Task: estimate the LDA result for hexagonal ZnSe.
Answer: volume of the conventional unit cell 85.95 Å³ and number of formula units Z 2

Task: estimate the PET-MAD-S 1.6 (machine-learned potential) result for GaBi3Se2Te4 (Imm2).
Answer: volume of the conventional unit cell 609.8 Å³ and number of formula units Z 2

Q: What does PBE give for ZrTiO4 (I-4m2)?
A: The volume of the conventional unit cell is 156.8 Å³ and the number of atoms in the cell is 12.

Q: What does LDA give for CdZnSi2SbP3 (No. 1)?
A: The volume of the conventional unit cell is 169.7 Å³ and the number of formula units Z is 1.

Q: What does r2SCAN+rVV10 give for Ag2HfSiO5 (P21/c)?
A: The volume of the conventional unit cell (Z = 4) is 465.8 Å³.

Q: What does HSEsol give for TaPt2 (Immm)?
A: The volume of the conventional unit cell (Z = 2) is 92.19 Å³.

Task: estimate the HSE06 result for BaNd2In2O7 (No. 136).
Answer: volume of the conventional unit cell 713.8 Å³ and number of formula units Z 4

Task: estimate the PBEsol result for Bi2OSCl2 (P-4m2).
Answer: volume of the conventional unit cell (Z = 1) 128.1 Å³

Q: What does OFR2 give for SrCd3O4 (No. 221)?
A: The volume of the conventional unit cell (Z = 1) is 111.9 Å³ and the volume per atom is 13.99 Å³.

Q: What does PBEsol give for cubic ZnO2?
A: The volume of the conventional unit cell (Z = 4) is 115.3 Å³ and the volume per atom is 9.610 Å³.

Task: estimate the r²SCAN result for BaAg3Al2 (No. 63).
Answer: volume of the conventional unit cell (24 atoms) 537.4 Å³ and volume per atom 22.39 Å³

Q: What does LAK give for CeCoIn5 (P4/mmm)?
A: The volume of the conventional unit cell (7 atoms) is 175.8 Å³.

Q: What does PBE give for ordered CdS0.5Te0.5 (No. 123) (remark: doubtful)?
A: The volume of the conventional unit cell (4 atoms) is 99.06 Å³.

Q: What does mBEEF give for Nb2V3Mo (R-3m)?
A: The volume of the conventional unit cell (hexagonal axes, 18 atoms) is 276.4 Å³.

Task: estimate the LDA result for Ge9Si2C5 (Pm).
Answer: volume of the conventional unit cell (Z = 1) 261.7 Å³ and volume per atom 16.36 Å³

Q: What does r2SCAN+D3(BJ) give for Bi3AlS6 (R3m)?
A: The volume of the conventional unit cell (hexagonal axes) is 720.3 Å³ and the number of atoms in the cell is 30.

Task: estimate the MACE-MPA-0 (machine-learned potential) result for wolframite-type NiMoO4 (remark: not the ground state).
Answer: volume of the conventional unit cell 133.4 Å³, number of atoms in the cell 12 and volume per atom 11.12 Å³

Q: What does PBEsol give for CoPt2Ni2Si4 (No. 156)?
A: The volume of the conventional unit cell (9 atoms) is 123.1 Å³.

Task: estimate the PBE result for ZnLa2P2Te (P-6m2).
Answer: volume of the conventional unit cell 201.9 Å³ and number of atoms in the cell 6

Task: estimate the r2SCAN+rVV10 result for Ga2UO6 (No. 162).
Answer: volume of the conventional unit cell (9 atoms) 99.72 Å³

Task: estimate the r2SCAN+rVV10 result for La2I2Cl (No. 166).
Answer: volume of the conventional unit cell (hexagonal axes) 508.4 Å³, number of formula units Z 3 and volume per atom 33.89 Å³

Q: What does MACE-MPA-0 (machine-learned potential) give for PtPd3Si4 (R3)?
A: The volume of the conventional unit cell (hexagonal axes) is 344.4 Å³ and the number of atoms in the cell is 24.

Task: estimate the r²SCAN result for Cu2HgGeTe2S2 (No. 5).
Answer: volume of the conventional unit cell 383.4 Å³ and number of formula units Z 2

Q: What does PBE give for PbSiGe2 (No. 160)?
A: The volume of the conventional unit cell (hexagonal axes) is 327.0 Å³, the number of atoms in the cell is 12 and the volume per atom is 27.25 Å³.